{"compound": "In2CrF6", "space_group": "P-1", "method": "r2SCAN+U", "average Bader volume per In atom [Å³]": 18.4, "average Bader volume per Cr atom [Å³]": 11.1, "average Bader volume per F atom [Å³]": 14.9}